Boltzmann equation in r2SCAN predicts that Sr3Ta2Si2N8 (space group Pca21) (temperature: 300) has a mean width of the phonons, as a share of their frequency, in r2SCAN at 300 K of 3.2 % and a share of the lattice thermal conductivity that is tunnelling between modes at 300 K by the Boltzmann equation in r2SCAN of 42.38 %.